Simulation summary

When Al3ZnCa4 (space group Pmm2, no. 25) is calculated with r2SCAN meta-GGA, the minimum Zn–Al interatomic distance is 2.66 Å, the nearest-neighbour Al–Al distance is 2.73 Å, the minimum Ca–Zn interatomic distance is 3.13 Å and the minimum Ca–Al interatomic distance is 3.16 Å.
We ran r²SCAN+U on RbMn3(CO3)4 (space group R32) and found that its minimum C–O interatomic distance is 1.27 Å, its minimum Mn–O interatomic distance is 2.05 Å and its minimum Rb–O interatomic distance is 2.72 Å.
We ran r2SCAN meta-GGA on InAcO3 (space group Pnma, no. 62) and found that its minimum In–O interatomic distance is 2.17 Å and its minimum Ac–O interatomic distance is 2.49 Å.
When YCsSe2 (space group P63/mmc, no. 194) is calculated with r²SCAN+rVV10, the minimum Y–Se interatomic distance is 2.89 Å and the minimum Cs–Se interatomic distance is 3.56 Å.
We ran r²SCAN+U on FeNb3(PO4)6 (space group R3) and found that its minimum P–O interatomic distance is 1.49 Å, its minimum Nb–O interatomic distance is 1.94 Å and its minimum Fe–O interatomic distance is 1.98 Å.
We ran r2SCAN meta-GGA on Co3HfSi2 (space group C2/m, no. 12) and found that its minimum Co–Si interatomic distance is 2.17 Å, its minimum Hf–Co interatomic distance is 2.75 Å and its minimum Hf–Si interatomic distance is 2.76 Å.
We ran r²SCAN+rVV10 on RbLiScBr5 (space group C2/c) and found that its minimum Li–Br interatomic distance is 2.48 Å, its minimum Sc–Br interatomic distance is 2.64 Å and its minimum Rb–Br interatomic distance is 3.33 Å.
When Al2Ga3Y3 (space group Cmcm, no. 63) is calculated with r2SCAN meta-GGA, the minimum Ga–Al interatomic distance is 2.58 Å and the minimum Y–Ga interatomic distance is 3.03 Å.
We ran r2SCAN meta-GGA on PuAc2K3O6 (space group C2/m, no. 12) and found that its minimum Pu–O interatomic distance is 2.40 Å, its minimum Ac–O interatomic distance is 2.53 Å and its minimum K–O interatomic distance is 2.81 Å.
When GaPtV (space group P21/m, no. 11) is calculated with r2SCAN meta-GGA, the minimum Pt–Ga interatomic distance is 2.58 Å and the nearest-neighbour V–V distance is 2.60 Å.
When Ga3Rh2RuZr3 (space group P-62m, no. 189) is calculated with r2SCAN meta-GGA, the minimum Ru–Ga interatomic distance is 2.60 Å, the minimum Rh–Ga interatomic distance is 2.67 Å and the minimum Zr–Rh interatomic distance is 2.79 Å.
When PdIn2Ga3 (space group P63/mmc) is calculated with r2SCAN meta-GGA, the nearest-neighbour Ga–Ga distance is 2.69 Å, the minimum Pd–Ga interatomic distance is 2.74 Å and the minimum In–Ga interatomic distance is 3.17 Å.
We ran r2SCAN meta-GGA on Pt4La3 (space group R-3, no. 148) and found that its nearest-neighbour Pt–Pt distance is 2.91 Å and its minimum La–Pt interatomic distance is 2.93 Å.
When IrLaBa2 (space group R3m, no. 160) is calculated with r2SCAN meta-GGA, the minimum La–Ir interatomic distance is 2.83 Å, the minimum Ba–Ir interatomic distance is 3.15 Å and the nearest-neighbour Ba–Ba distance is 4.39 Å.
When RuMg2LaBa (space group P4/mmm, no. 123) is calculated with r2SCAN meta-GGA, the minimum La–Ru interatomic distance is 2.55 Å, the minimum Mg–Ru interatomic distance is 2.72 Å and the minimum Ba–Mg interatomic distance is 3.73 Å.
We ran r2SCAN meta-GGA on η8-Sn4Cu5 and found that its nearest-neighbour Cu–Cu distance is 2.52 Å and its minimum Cu–Sn interatomic distance is 2.62 Å.